Computed values

## tetragonal BaPa₄O₁₀ in I4/mmm
DFT-r2SCAN results
Ba 5p orbital occupancy per atom: 5.8
DOS-weighted average of E − E_F over occupied Ba 5p states: -13.11 eV
Pa 6d orbital occupancy per atom: 1.5
DOS-weighted average of E − E_F over occupied Pa 6d states: -6.58 eV
Pa 5f orbital occupancy per atom: 1.6
DOS-weighted average of E − E_F over occupied Pa 5f states: -3.93 eV